Within optB86b-vdW, Mo2GaC [R3m] is found to have a unit cell volume (hexagonal axes, Z = 3) of 157.5 Å³.
Within r²SCAN+U, Cu5FeO8 [F-43m] is found to have a unit-cell volume (Z = 4) of 562.2 Å³.
Within r2SCAN, BiAsO<sub>3</sub> [No. 14] is found to have a unit-cell volume (Z = 4) of 339.2 Å³.
Within PBEsol, Al<sub>2</sub>In [No. 164] is found to have a unit cell volume of 117.4 Å³, a number of atoms in the cell of 6 and a volume per atom of 19.57 Å³.
Within r2SCAN, ErNi5B2 [Immm] is found to have a cell volume (Z = 2) of 173.6 Å³.
SnPt<sub>2</sub>U [No. 194] was studied in MACE-MPA-0 (machine-learned potential), where its conventional cell volume (Z = 2) equals 178.0 Å³.
Within rVV10, 1T-chromium ditelluride [No. 164] is found to have a cell volume of 80.49 Å³, a number of formula units Z of 1 and a volume per atom of 26.83 Å³.
Within LDA, NiPtS<sub>4</sub> [No. 2] is found to have a cell volume of 91.56 Å³ and a number of atoms in the cell of 6.
Within rVV10, Cd<sub>2</sub>InTlF<sub>4</sub>Cl<sub>2</sub> [No. 107] is found to have a volume of the conventional unit cell (20 atoms) of 433.7 Å³ and a volume per atom of 21.68 Å³.
Within EAM (force field), Ta3Mo [Immm] is found to have a unit cell volume (Z = 2) of 138.9 Å³.
L21 Zn<sub>2</sub>AgAu was studied in PET-OMat-S (machine-learned potential), where its unit-cell volume (16 atoms) equals 258.1 Å³ and its volume per atom equals 16.13 Å³.
IrSrSi [No. 129] was studied in r2SCAN, where its unit cell volume equals 147.7 Å³ and its number of atoms in the cell equals 6.
Within SG4, Ge5Si3 [Cm] is found to have a unit cell volume (16 atoms) of 342.8 Å³.
Within EAM (force field), L12 Co<sub>3</sub>Al is found to have a volume of the unit cell of 39.18 Å³, a number of atoms in the cell of 4 and a volume per atom of 9.796 Å³.
Within r2SCAN, Ni<sub>2</sub>Re<sub>4</sub>Ti<sub>3</sub> [No. 139] is found to have a unit cell volume of 252.4 Å³ and a number of atoms in the cell of 18.
AlFe<sub>4</sub>Ge [No. 12] was studied in r2SCAN, where its volume of the unit cell equals 148.9 Å³, its number of atoms in the cell equals 12 and its volume per atom equals 12.41 Å³.